{"formula": "Tl₃SbBr₆", "sg": "P2₁/c", "xc": "GGA-PBE", "total spin moment [μB/formula unit]": 0.00}
{"formula": "MgMnVSe3", "sg": "P3m1", "xc": "r²SCAN+rVV10", "net moment per formula unit [μB]": 0.00}
{"formula": "TiCoPt", "sg": "Cmcm", "xc": "r²SCAN", "net moment per formula unit [μB]": 0.00}
{"formula": "intermetallic Co₂Ag₃", "sg": "R3̄m", "xc": "GGA-PBEsol", "remark": "another spin order may be lower", "magnetic moment per formula unit [μB]": 3.30}
{"formula": "BiInS3", "sg": "Pnma", "xc": "r²SCAN+rVV10", "net magnetic moment per formula unit [μB]": 0.00}
{"formula": "Ca₅Mn₂O₁₂H₈", "sg": "P1̄", "xc": "r²SCAN+U+rVV10", "magnetic moment [μB/formula unit]": 0.00}
{"formula": "Pd3AgCoIn", "sg": "P3m1", "xc": "LDA", "remark": "another spin order may be lower", "total spin moment [μB/formula unit]": 1.90}
{"formula": "Y₃LuCo₄C₄ (yttrium lutetium cobalt carbide)", "sg": "I4̄2m", "xc": "BEEF-vdW", "remark": "another spin order may be lower", "net moment [μB per formula unit]": 1.87}
{"formula": "TiSi2O6", "sg": "Pbca", "xc": "r²SCAN", "total spin moment [μB/formula unit]": 0.00}
{"formula": "RuIr4Ni5", "sg": "P3m1", "xc": "GGA-PBEsol", "remark": "another spin order may be lower", "magnetic moment [μB/formula unit]": 2.20}
{"formula": "NaWO₃ (sodium tungsten oxide)", "sg": "C2/m", "xc": "r²SCAN", "total spin moment per formula unit [μB]": 0.00}
{"formula": "MgPo", "sg": "P6₃mc", "xc": "r²SCAN", "net moment [μB/formula unit]": 0.00}
{"formula": "WSeS", "sg": "P-3m1", "xc": "r²SCAN+rVV10", "magnetic moment [μB/formula unit]": 0.00}
{"formula": "ScAl9N10", "sg": "P3m1", "xc": "r²SCAN", "magnetic moment [μB per formula unit]": 0.00}
{"formula": "Ga₃Cd₂P₃Se₂", "sg": "Pca2₁", "xc": "r²SCAN+rVV10", "magnetic moment per formula unit [μB]": 0.00}
{"formula": "Zn₃MnVN₄ (zinc manganese vanadium nitride)", "sg": "P4̄2₁m", "xc": "r²SCAN", "total magnetic moment per formula unit [μB]": 0.00}
{"formula": "intermetallic MnCo₂Pd₉", "sg": "P4/mmm", "xc": "GGA-PBEsol", "remark": "another spin order may be lower", "total spin moment per formula unit [μB]": 10.66}
{"formula": "Cs₂CoF₆ (cesium cobalt fluoride)", "sg": "Fm3̄m", "xc": "r²SCAN+U", "remark": "the magnetic order is undecided", "total magnetic moment [μB/formula unit]": 1.00}
{"formula": "RbLaSe2", "sg": "R-3m", "xc": "r²SCAN+rVV10", "magnetic moment per formula unit [μB]": 0.00}
{"formula": "Li₄RhO₄ (lithium rhodium oxide)", "sg": "I4/m", "xc": "GGA-PBEsol", "remark": "another spin order may be lower", "net moment [μB/formula unit]": 3.00}
{"formula": "Tl₂VO₃ (thallium vanadium oxide)", "sg": "P2₁/m", "xc": "r²SCAN+U", "remark": "the magnetic order is undecided", "magnetic moment [μB/formula unit]": 1.00}
{"formula": "BiFeO₃ (bismuth iron oxide)", "sg": "Pc", "xc": "r²SCAN+U", "net magnetic moment [μB per formula unit]": 0.00}
{"formula": "Ga₄Sb₃As", "sg": "I4̄2m", "xc": "r²SCANh", "net magnetic moment per formula unit [μB]": 0.00}
{"formula": "intermetallic Ti₂Au₃", "sg": "P4/nmm", "xc": "r²SCAN", "remark": "other calculations of this phase find no net moment", "net magnetic moment per formula unit [μB]": 0.55}